First-principles data

Calculations on cubic Co4 Sc1 Ta1 (space group F-43m) with r2SCAN yield a magnetization of 0.63 T and an electron spin polarisation at εF of 1 %.

Calculations on TiV2S6 (space group C2/m) with r2SCAN+rVV10 yield a magnetization of 0.14 T and an electron spin polarisation at εF of 76 %.

Calculations on hexagonal In1 Sc2 (space group P63/mmc) with r2SCAN yield a magnetization of 0.16 T and an electron spin polarisation at εF of 81 %.

Calculations on monoclinic C12H10Br2FeN2O6 (space group P21/c) with r2SCAN+rVV10 yield a magnetization of 0.13 T.

Calculations on trigonal Cl2 Co1 H2 Mg1 O2 (space group P3m1) with r2SCAN+U+rVV10 yield a magnetization of 0.35 T.

Measurements on Co9 Gd1 Si2 (I41/amd) find a saturation moment per atom of 0.15 μB. With r2SCAN, we obtain for tetragonal Co9 Gd1 Si2 (space group I41/amd) a magnetization of 0.43 T and an electron spin polarisation at εF of -32 %.

With r2SCAN, we obtain for rhombohedral N9 Sr3 U4 (space group R3) a magnetization of 0.044 T.

Calculations on cubic Cu1 Ti2 Zn1 (space group Fm-3m) with r2SCAN yield a magnetization of 0.33 T and an electron spin polarisation at εF of 15 %.

Calculations on Nb2Te3Se (space group P-6m2) with r2SCAN+rVV10 yield a magnetization of 0.13 T and an electron spin polarisation at εF of -30 %.

Calculations on tetragonal Fe1 Mn1 Si2 Zr1 (space group I-4m2) with r2SCAN yield a magnetization of 0.78 T and an electron spin polarisation at εF of 29 %.

With r2SCAN+rVV10, we obtain for trigonal C4H6EuN3O7 (space group P3221) a magnetization of 0.11 T.

With r2SCAN, we obtain for tetragonal Ba2 In1 O6 Zr1 (space group P4/mmm) a magnetization of 0.076 T and an electron spin polarisation at εF of -90 %.